Calculated properties

With r2SCAN+U, we obtain for Ba3Fe2O6 (I4/mmm) a magnetic moment per atom of 0.00 Bohr magnetons per atom.
Calculations on Be1 Lu1 Ni8 Si4 (I4/mcm, tetragonal) with a learned potential, which relaxed it where DFT didn't yield a MLFF-relaxed volume of 11.69 Å³ per atom, a MLIP formation energy of the MLIP-relaxed structure of -0.591 eV/atom and a ML-predicted energy above hull at the ML-relaxed geometry of 54 meV/atom.
With r2SCAN+U, we obtain for Mn9 O10 (P2, monoclinic) a theoretical density of 4.25 g/cm^3 and an energy relative to the most stable decomposition products of 142 meV/atom.
Calculations on As4 Ga5 P1 (R3m, rhombohedral) with PBE+D3(BJ) yield a conduction-band effective mass of 0.04 m_e.
With DFT (PBEsol), we obtain for LiIrGa2 (Fm-3m) a density of states within about 0.2 eV of the Fermi energy of 0.387 states/eV per atom, a mean Fermi velocity ⟨v_F⟩ of 8.157 10⁵ m/s, a Voigt–Reuss–Hill shear modulus of 43.44 GPa, a Young's modulus (Voigt–Reuss–Hill average) of 118.1 GPa, an elastic stiffness constant C11 of 158.3 GPa and an elastic stiffness constant C12 of 130.7 GPa.
Calculations on Na1 Sn5 (Pmmm, orthorhombic) with r2SCAN meta-GGA yield a theoretical density of 6.36 g/cm^3, an energy relative to the most stable decomposition products of 94 meV/atom, a cohesive energy per atom of 2.90 eV/atom and a Fermi-level density of states of 0.41 per eV per atom.
Calculations on Ge4 S1 Se3 (Pm, monoclinic) with DFT-LDA (remark: doubtful) yield a conduction-band effective mass of 0.25 m_e.
Calculations on F6 N1 S2 Sb1 (C2/m, monoclinic) with HSE06 hybrid DFT yield a computed E_gap of 3.43 eV.
With DFT (PBEsol), we obtain for Al1 In1 N3 Sc1 (P3m1, trigonal) (+2% [0001] uniaxial strain) a Voigt–Reuss–Hill shear modulus of 120.5 GPa, a Young's modulus (Voigt–Reuss–Hill average) of 301.3 GPa, an elastic stiffness constant C11 of 397.8 GPa, an elastic stiffness constant C12 of 130.7 GPa and an elastic stiffness constant C13 of 80.51 GPa.
With DD-r2SCANH with spin-orbit coupling, we obtain for orthorhombic RbClO₄ a computed E_gap of 11.07 eV.
With optB88-vdW, we obtain for a (0001)-oriented ilmenite-type LiNbO₃ surface (9.5 Å thin film) a surface ionization energy of 7.02 eV.
Calculations on Cs1 O10 Pb2 Ta3 (P4/mmm, tetragonal) with r2SCAN, averaged at 300 K yield an average hole effective mass of 0.79 m_e.
With SevenNet-0 (machine-learned potential), we obtain for Au1 La1 Sn1 (P6₃mc, hexagonal) a formation energy per atom of -0.88 eV/atom.
Calculations on tetragonal SrC₂ (I4/mmm, tetragonal) (-1% [110] uniaxial strain) with CHGNet 0.3.0 (machine-learned potential) yield an elastic strain energy of 0.441 meV/atom and a σ (uniaxial, tension positive) of -0.781 GPa.
Calculations on Li2 Mo1 O5 Si1 (P4/nmm, tetragonal) (non-spin-polarized) with r2SCAN meta-GGA yield a formation energy per atom of -2.35 eV/atom.
With r2SCAN meta-GGA, we obtain for La1 Sn1 Zn1 (P6̄m2, hexagonal) a magnetic moment per atom of 0.00 Bohr magnetons per atom.